Calculated properties

At the HSE06 level, La1 Na1 Se2 (#166) shows a cell volume (hexagonal axes, 12 atoms) of 343.6 Å³.

According to r2SCAN, wurtzite HgTe (P63mc) has a volume of the unit cell of 142.5 Å³, a number of formula units Z of 2 and a volume per atom of 35.63 Å³.

At the HSE06 level, Bi1 Cd2 O6 Y1 (#146) shows a volume of the unit cell (hexagonal axes, Z = 3) of 414.0 Å³.

According to HSE06, Cs2 I1 N3 (#127) has a conventional cell volume (12 atoms) of 376.5 Å³.

At the PET-MAD-S 1.6 (machine-learned potential) level, Ge1 Ni2 Si1 (#11) shows a cell volume of 101.0 Å³, a number of formula units Z of 2 and a volume per atom of 12.62 Å³.

At the r2SCAN level, Ca2 In1 Pb2 Te6 Y1 (#12) shows a unit cell volume of 814.1 Å³, a number of atoms in the cell of 24 and a volume per atom of 33.92 Å³.

According to r2SCAN, rutile zinc fluoride (#136) has a volume of the conventional unit cell (6 atoms) of 69.18 Å³.

According to r2SCAN+rVV10, C15H17NO5S2 (#4) has a cell volume V (80 atoms) of 768.0 Å³.

According to rev-vdW-DF2, Bi4 Ge1 Te7 (#164) has a volume of the unit cell (12 atoms) of 400.2 Å³.

At the PBE level, carbon dioxide (#15) shows a volume of the conventional unit cell of 343.8 Å³ and a number of formula units Z of 16.

According to LDA, Br2 H2 Pt1 (#65) has a volume of the unit cell (10 atoms) of 165.1 Å³ and a volume per atom of 16.51 Å³.

According to PET-OMAD-S (machine-learned potential), Ga1 In3 N6 Sc2 (#12) has a volume of the conventional unit cell of 278.2 Å³ and a number of atoms in the cell of 24.

At the PBE level, Ba2 Bi1 O6 Ta1 (#123) shows a unit cell volume of 165.0 Å³ and a number of atoms in the cell of 10.

At the HSE12s level, ReSi (P213) shows a volume of the conventional unit cell (Z = 4) of 106.8 Å³.

According to r2SCAN, C1 In2 Ti6 (#123) has a cell volume V (Z = 1) of 147.5 Å³.

According to HSE06, Cu2 Ge1 S1 Te2 (#44) has a cell volume V (Z = 2) of 287.7 Å³.

At the MACE-MPA-0 (machine-learned potential) level, CsRbTl2BrCl5 (Imm2) shows a unit cell volume of 754.8 Å³ and a number of atoms in the cell of 20.

According to PBEsol, Ge1 In1 O7 Sc1 Si1 (#1) has a volume of the conventional unit cell of 134.6 Å³, a number of atoms in the cell of 11 and a volume per atom of 12.24 Å³.

According to LDA, Cu1 Ga1 Sn1 (#129) has a volume of the conventional unit cell of 109.7 Å³ and a number of atoms in the cell of 6.

At the r2SCAN+rVV10 level, Ba3SbBr3 (Pm-3m) shows a unit cell volume (7 atoms) of 306.4 Å³.

At the PBE level, Ga3 N4 Sb1 (#6) shows a volume of the conventional unit cell of 105.5 Å³, a number of formula units Z of 1 and a volume per atom of 13.19 Å³.

At the r2SCAN+U level, CuZnP2O7 (P-1) shows a cell volume of 237.6 Å³ and a number of atoms in the cell of 22.

According to r2SCAN, Al2 Eu1 La1 O6 (#225) has a unit-cell volume of 424.8 Å³ and a number of atoms in the cell of 40.

At the r2SCAN level, Ag1 Al3 Cu1 (#164) shows a volume of the conventional unit cell (Z = 2) of 161.1 Å³.

At the PET-MAD-S 1.6 (machine-learned potential) level, Zn3S2Se (P63mc) shows a cell volume V (Z = 2) of 247.7 Å³.

According to rev-vdW-DF2, C4 Cl2 S4 (#1) has a unit cell volume of 198.7 Å³, a number of formula units Z of 1 and a volume per atom of 19.87 Å³.

At the r2SCAN level, ScNb5 (Cmmm) shows a cell volume of 225.5 Å³, a number of atoms in the cell of 12 and a volume per atom of 18.79 Å³.

According to PBEsol, Ba1 O6 Pb1 Sn2 (#38) has a unit cell volume of 278.0 Å³, a number of formula units Z of 2 and a volume per atom of 13.90 Å³.

According to r2SCAN+rVV10, Al3 In2 Li5 S10 (#21) has a cell volume V of 826.8 Å³ and a number of atoms in the cell of 40.

At the r2SCAN level, Ba2 O6 Pa1 Zn1 (#225) shows a cell volume (40 atoms) of 599.2 Å³ and a volume per atom of 14.98 Å³.

According to optB88-vdW, cubic barium stannate (#221) has a unit-cell volume of 73.65 Å³ and a number of formula units Z of 1.

According to PBEsol, In6 N1 P5 (#21) has a unit-cell volume (24 atoms) of 572.2 Å³ and a volume per atom of 23.84 Å³.